| Formula | Space group | Case | Functional | Remark | Result | expt. |
|---|---|---|---|---|---|---|
| Sr2Rh5Bi4 | Fmmm | - | DFT-r2SCAN | - | mean Bader basin volume (Sr) 20.7 Å³; mean Bader basin volume (Rh) 23.4 Å³; mean Bader basin volume (Bi) 26.0 Å³ | - |
| amorphous SiO2/predominantly crystalline HfO2 with an oxide layer of 50% lutetium and 50% promethium | - | - | r2SCAN with HSE06's opening | a learned potential made the glass; 4f levels left out | theoretical slab gap 4.921 eV | - |
| C4H6N2O6 | P-1 | - | DFT-HSE06 | - | theoretical least direct gap 4.81 eV; theoretical band gap with spin-orbit coupling 4.74 eV | - |
| HgZnSeTe | Pmn21 | (100) surface, 6.4 Å film | DFT (LDA) | - | surface electron affinity 4.04 eV | - |
| MgGa2SnO6 | R3 | - | DFT-PBEsol | - | volume 10.5 Å³/atom | - |
| C26H20Eu2N4O18 | P-1 | - | r2SCAN+rVV10 | - | shear modulus 8.1 GPa; Young's modulus 21.6 GPa; Poisson ratio 0.34; density 2.31 g/cm³; hydrostatic bulk modulus 19.8 GPa; universal anisotropy index 5.5 | - |
| Ti2O3 | Cm | - | DFT-HSE06 | - | theoretical band gap 1.74 eV | Ti2O3 (α, R-3c): band gap 0.1 eV (approximate value) |
| CaTi2O4 | Cmcm | 600 K | r2SCAN+U | - | lattice thermal conductivity 5.8 W/(m K); isotopically pure lattice thermal conductivity 5.8 W/(m K); lattice thermal conductivity in 100 nm grains 4.7 W/(m K); lattice thermal diffusivity 1.6 mm²/s; isochoric heat capacity 3.50 MJ/(m³ K); heat capacity weighted anharmonic linewidth percent of frequency 3.2 | - |